| Compound | Theory | Remark | Allen–Feldman (AF) thermal conductivity at T = 300 K [W/mK] | α(300 K) [mm²/s] |
|---|---|---|---|---|
| glassy 54HfO₂-46SrO (mol%) | r2SCAN+rVV10 | a learned potential made the glass; this method failed its lab check; its conductivities tend to be low | 0.659 | 0.305 |
| glassy As₁₉Ge₁₁Se₇₀ | r2SCAN+rVV10 | a learned potential made the glass; this method failed its lab check; its conductivities tend to be low | 0.140 | 0.108 |